* V<sub>3</sub>O<sub>4</sub> (#139): r2SCAN cell volume 136.5 Å³, number of formula units Z 2, volume per atom 9.750 Å³
* Bi<sub>2</sub>STeI<sub>2</sub> (#156): rVV10 cell volume 217.4 Å³, number of formula units Z 1, volume per atom 36.24 Å³
* langasite-type barium tantalum gallium silicate: r2SCAN cell volume (23 atoms) 328.0 Å³, volume per atom 14.26 Å³
* hafnium(IV) telluride (#164): LDA cell volume (3 atoms) 82.03 Å³, volume per atom 27.34 Å³
* hcp palladium (#194): rev-vdW-DF2 cell volume 30.14 Å³, number of atoms in the cell 2
* TiOsGa<sub>2</sub> (#216): r2SCAN cell volume 232.7 Å³, number of atoms in the cell 16, volume per atom 14.54 Å³
* YCu5Te (P4/mmm): vdW-DF3-opt2 cell volume (Z = 1) 121.2 Å³
* TaPd3 (Pmmn): PET-OMat-S (machine-learned potential) cell volume 124.3 Å³, number of formula units Z 2
* AlB4O6N (F-43m): r2SCAN cell volume (Z = 4) 361.0 Å³, volume per atom 7.520 Å³
* Gd<sub>3</sub>GaCl<sub>3</sub> (#221): r²SCAN+rVV10 cell volume 180.9 Å³, number of atoms in the cell 7, volume per atom 25.84 Å³
* Na<sub>2</sub>LaYTe<sub>3</sub>S (#6): PBEsol cell volume (Z = 1) 240.8 Å³
* In<sub>5</sub>GaSb<sub>5</sub>As (#156): PBEsol cell volume (Z = 1) 390.5 Å³
* tetragonal tungstia (#129): HSE06 cell volume (Z = 2) 111.0 Å³
* Ge<sub>3</sub>O<sub>5</sub> (#14): r2SCAN cell volume 352.0 Å³, number of atoms in the cell 32
* Hf<sub>4</sub>GaS<sub>8</sub> (#216): r2SCAN cell volume 1124 Å³, number of atoms in the cell 52
* Ga<sub>5</sub>PSb<sub>4</sub> (#82): PET-MAD-S 1.6 (machine-learned potential) cell volume 538.0 Å³, number of formula units Z 2